Simulation summary

Crystal	Symmetry	Functional	Remark	Result
tetragonal AgPt3	I4/mmm, tetragonal	HISS	-	unit cell volume 123.8 Å³; number of atoms in the cell 8; volume per atom 15.48 Å³
tetragonal silver(II) oxide	I41/a, tetragonal	MACE-MPA-0 (machine-learned potential)	doubtful: it relaxed to a cell whose proportions differ from the given one's by over 8%	unit cell volume (Z = 16) 433.3 Å³; volume per atom 13.54 Å³
orthorhombic barium metaniobate	Pbam, orthorhombic	DFT-HSE06	-	unit cell volume (Z = 2) 248.8 Å³
orthorhombic Al5RhTi2	Cmmm, orthorhombic	DFT-PBEsol	-	unit cell volume (Z = 2) 238.6 Å³
Sn3Si2	Cm	GFN1-xTB (tight binding)	-	unit cell volume (20 atoms) 574.9 Å³
Cd2SeTe	P3m1	DFT (LDA)	-	unit cell volume 118.9 Å³; number of atoms in the cell 4; volume per atom 29.72 Å³
CsClF2	Pnnm	DFT-PBEsol	-	unit cell volume (Z = 2) 209.2 Å³; volume per atom 26.15 Å³
Pd3Ag2Cu2	C2/m	DFT-r2SCAN	-	unit cell volume (14 atoms) 204.7 Å³; volume per atom 14.62 Å³
trigonal NiO9Sr3Tc2	P-3m1, trigonal	r2SCAN+U	-	unit cell volume 183.2 Å³; number of atoms in the cell 15
trigonal trirubidium heptaphosphide	P-3, trigonal	r2SCAN+rVV10	-	unit cell volume (20 atoms) 653.4 Å³
cubic In2LiRu	Fm-3m, cubic	DFT-PBEsol	-	unit cell volume (Z = 4) 265.3 Å³; volume per atom 16.58 Å³
hexagonal Cu3O19Ta7	P63/m, hexagonal	DFT-r2SCAN	-	unit cell volume (58 atoms) 679.2 Å³
Ho4DyMn2Sb	I4/mcm	DFT-PBE	-	unit cell volume 803.5 Å³; number of formula units Z 4
cubic IrPrSi	P213, cubic	DFT-PBE	-	unit cell volume (12 atoms) 260.4 Å³
orthorhombic ordered Ta0.2Nb0.8B	Cmcm, orthorhombic	DFT-PBE	-	unit cell volume (40 atoms) 458.0 Å³
monoclinic Ge5SiSn2	Cm, monoclinic	DFT-PBEsol	-	unit cell volume 401.6 Å³; number of formula units Z 2